Computed values

[PBEsol] CoSn2(101) in I4/mcm, no. 140, thickness t = 10.2 Å: work function = 4.38 eV
[r²SCAN with HSE06 band edges] β-Ga2O3, H dopant on an O site (H_{O}), site multiplicity 4, Wyckoff letter i, coordinates 0.5, 0, 0.76 (remark: further charges may be stable): transition level above valence band (+1/-1) = 4.13 eV, transition level below conduction band (+1/-1) = 0.05 eV
[r²SCAN+rVV10] vacancy-ordered double perovskite Cs2PtI6: mean electron mass = 0.37 electron masses
[PET-OMat-S (machine-learned potential)] Ni4Mg3In5 in P-43m, no. 215: shear modulus (Hill average) = 28.26 GPa, Young's modulus (Hill average) = 74.24 GPa, elastic constant C11 = 112.6 GPa, elastic constant C12 = 43.12 GPa, elastic constant C44 = 24.62 GPa, Poisson's ratio (Hill average) = 0.313
[r²SCAN with HSE06's shift] amorphous Si44Se56 (remark: a learned potential made the glass): refractive index at 1550 nm = 2.333
[r²SCAN+rVV10] AmICl in Pnma: quadrupole coupling size (Cl) = 3.74 MHz, highest NQR line (Cl) = 1.90 MHz
[r²SCAN] Mg3Zn2As4 in C2/m, no. 12: electrons per atom (filled shells, Zn 3d) = 10, band centre from the Fermi level (filled shells, Zn 3d) = -7.62 eV, electrons per atom (filled shells, As 4s) = 1.8, band centre from the Fermi level (filled shells, As 4s) = -11.15 eV, electrons per atom (filled shells, As 4p) = 4.6, band centre from the Fermi level (filled shells, As 4p) = -3.08 eV
[HSE06] NbWSe3Te in P3m1, no. 156, Br dopant on a Te site (Br_{Te}) (site 2 of 2), 1 in every 6 substituted (remark: doubtful: it includes the strain energy of another functional's geometry): substitution energy = 0.37 eV
[r²SCAN] La8PdGa2 in C2/m: shear modulus = 14.8 GPa, Young's modulus = 39.4 GPa, Poisson ratio = 0.33, density = 6.68 g/cm³, hydrostatic bulk modulus = 38.1 GPa, universal anisotropy index = 0.97
[PBEsol] Tl3TaS4 in I-43m: lowest optical phonon at the zone centre (negative if imaginary) = 29.55 cm⁻¹
[HSE06] CsRbCd2Sb2 in P4mm: computed band gap = 0.00 eV
[r²SCAN+rVV10] CsCeS3 in C2/m, no. 12: volume = 30.1 Å³ per atom
[HSE12s+SOC] BaPtZnIn in R3m, no. 160, uniaxial strain ε = +0.75% along [0001]: density of states within about 0.2 eV of the Fermi level = 0.454 states/eV per atom, mean Fermi velocity = 5.203 10⁵ m/s
[r²SCAN] Zr4NiZn(001) in I422, no. 97, nonmagnetic calculation: surface energy = 1.71 J/m²
[r²SCAN] MgSnN2 in Pna21, (010) surface, ending in MgSnN2 over MgSnN2, pattern: 1 of 2 that end so: outer atoms move out from slab middle (N) = -0.01 Å, outer atoms move out from slab middle (Mg) = -0.10 Å, outer atoms move out from slab middle (Sn) = -0.21 Å
[r²SCAN] SrMg3Ga in P21/m, no. 11: reflectance (450 nm) = 69 %, reflectance (550 nm) = 67 %, reflectance (633 nm) = 63 %, reflectance (650 nm) = 62 %